formula  space group  method  unit-cell volume [Å³]  number of formula units Z  volume per atom [Å³]
In₃GaSb₄  P-43m  LDA  255.8  1  31.98